First-principles data

Ge<sub>30</sub>Se<sub>30</sub>Te<sub>40</sub> glass | r²SCAN with HSE06's shift (remark: a learned potential made the glass; this method failed a lab check: Tauc gap, between like materials) | theoretical Tauc bandgap E<sub>g</sub> 0.729 eV
Hg<sub>2</sub>CdZnS<sub>4</sub> (space group I-42m), electrons as charge carriers | r²SCAN + SOC (remark: The undoped crystal's own electrons and holes change the coefficient by 10 μV/K or more up to 10¹⁸ per cm³ at 900 K, and the second set's often at heavier doping and lower temperature too. Those values hang on the gap, and on giving electrons and holes the same relaxation time. r2SCAN usually makes a gap too narrow. HSE06 gives these bands a gap of 1.38 eV) | Seebeck coefficient (1e+18 cm⁻³ doping, 600 K) -297 uV/K | Seebeck coefficient (1e+19 cm⁻³ doping, 600 K) -129 uV/K | Seebeck coefficient (1e+20 cm⁻³ doping, 600 K) -44 uV/K